[PBEsol] platinum tetrafluoride (PtF4) (I41md) (remark: doubtful: two programs disagree under PBEsol): unit cell volume = 260.0 Å³, number of atoms in the cell = 20
[r²SCAN] Zr3Rh2In3 intermetallic (P-62m): conventional cell volume (8 atoms) = 160.2 Å³
[rVV10] zinc-blende SiGe (F-43m): volume of the unit cell = 176.5 Å³, number of atoms in the cell = 8
[HSE06] Lu2Hf2O7 (Ama2): cell volume (44 atoms) = 554.0 Å³